Crystal & Space group & Method & Remark & Result \\
\hline
KInTe$_2$ & I4/mcm, #140 & DFT-LDA & - & unit-cell volume 499.5 Å³; number of formula units Z 4 \\
Mg$_6$IrRh$_2$Cu$_3$ & C2/m, #12 & BLYP & - & unit-cell volume 379.8 Å³; number of atoms in the cell 24 \\
Pt2GeSi2 & P63/mmc & r2SCAN+SOC & - & unit-cell volume 163.9 Å³; number of atoms in the cell 10 \\
CaPd$_2$B$_2$C & I4/mmm, #139 & r2SCAN meta-GGA & - & unit-cell volume 153.5 Å³; number of formula units Z 2 \\
BaSrAg2P2 & P-3m1 & PET-OMAD-S (machine-learned potential) & - & unit-cell volume (6 atoms) 142.8 Å³ \\
O3-sodium cobalt oxide & R$\bar{3}$m, #166 & DFT (PBEsol) & - & unit-cell volume (hexagonal axes, 12 atoms) 111.3 Å³ \\
β-sodium disulfide & P6$_3$/mmc, #194 & DFT-LDA & - & unit-cell volume 162.9 Å³; number of atoms in the cell 8 \\
Cd2AlNO2 & Cmc21 & r2SCAN+D3(BJ) & - & unit-cell volume 328.5 Å³; number of formula units Z 4 \\
AuMnS$_2$ & R$\bar{3}$m, #166 & DFT (PBEsol) & - & unit-cell volume (hexagonal axes) 197.1 Å³; number of formula units Z 3 \\
β-tellurium dioxide & - & r2SCAN+D3(BJ) & - & unit-cell volume 364.7 Å³; number of atoms in the cell 24 \\
delafossite YCuO$_2$ & R$\bar{3}$m, #166 & r2SCAN meta-GGA & - & unit-cell volume (hexagonal axes, Z = 3) 183.7 Å³ \\
InGaN2 & R-3m & r2SCAN meta-GGA & - & unit-cell volume (hexagonal axes) 131.8 Å³; number of atoms in the cell 12 \\
C$_{14}$H$_{14}$B$_2$N$_2$O$_{12}$Pt & P$\bar{1}$, #2 & r2SCAN+rVV10 & - & unit-cell volume (45 atoms) 425.2 Å³ \\
Ba$_2$C$_3$ & C2/m, #12 & r2SCAN+rVV10 & - & unit-cell volume 204.2 Å³; number of atoms in the cell 10 \\
Mo2Rh & I4/mmm & MACE-MPA-0 (machine-learned potential) & - & unit-cell volume 91.57 Å³; number of formula units Z 2 \\
GaBNP & Cmm2, #35 & r2SCAN+D3(BJ) & - & unit-cell volume 130.5 Å³; number of formula units Z 2; volume per atom 16.32 Å³ \\
NbIr$_2$Al & Fm$\bar{3}$m, #225 & r2SCAN+rVV10 & - & unit-cell volume 243.0 Å³; number of formula units Z 4 \\
IrNi$_6$Cu$_5$ & Immm, #71 & DFT (PBEsol) & - & unit-cell volume (24 atoms) 265.7 Å³; volume per atom 11.07 Å³ \\
ZnB2O4 & R-3, #148 & r2SCAN+rVV10 & - & unit-cell volume (hexagonal axes) 1055 Å³; number of atoms in the cell 126 \\
Si$_3$Ge$_5$ & P$\bar{4}$3m, #215 & PET-OMAD-S (machine-learned potential) & - & unit-cell volume (8 atoms) 172.6 Å³ \\
Tl$_3$Ca$_2$SbO$_6$ & C2/m, #12 & r2SCAN meta-GGA & - & unit-cell volume 385.9 Å³; number of formula units Z 2 \\
Pd$_6$Pt$_9$P$_2$ & R$\bar{3}$, #148 & r2SCAN meta-GGA & - & unit-cell volume (hexagonal axes) 779.8 Å³; number of atoms in the cell 51; volume per atom 15.29 Å³ \\
N & P63/mmc & vdW-DF & - & unit-cell volume 81.78 Å³; number of atoms in the cell 4 \\
LuGaO$_3$ & C2/m, #12 & DFT (PBEsol) & - & unit-cell volume (Z = 4) 257.5 Å³; volume per atom 12.88 Å³ \\
SrTa$_2$O$_6$ (strontium metatantalate) & P4/mmm, #123 & r2SCAN meta-GGA & - & unit-cell volume (9 atoms) 123.2 Å³ \\
Ti$_3$Sn$_2$O$_{10}$ & P1, #1 & r2SCAN meta-GGA & - & unit-cell volume (Z = 2) 333.6 Å³ \\
Cu4PtO5 & P2/m & r2SCAN meta-GGA & - & unit-cell volume (Z = 2) 224.0 Å³ \\
Cd$_2$SSe & P3m1, #156 & PET-OMat-S (machine-learned potential) & - & unit-cell volume (16 atoms) 447.9 Å³ \\
stannite-type silver zinc tin sulfide & - & DFT-LDA & - & unit-cell volume (Z = 2) 343.4 Å³; volume per atom 21.46 Å³ \\
AgAu$_5$Cu & Imm2, #44 & PET-OMat-S (machine-learned potential) & - & unit-cell volume (Z = 2) 239.7 Å³ \\
Ti4NiPt3Si4 & P-43m & PET-OMat-S (machine-learned potential) & - & unit-cell volume 197.2 Å³; number of atoms in the cell 12 \\
Ag$_2$In$_2$GaSn$_3$ & C222, #21 & HSEsol & doubtful: it relaxed to a cell whose proportions differ from the given one's by over 8% & unit-cell volume (16 atoms) 361.0 Å³ \\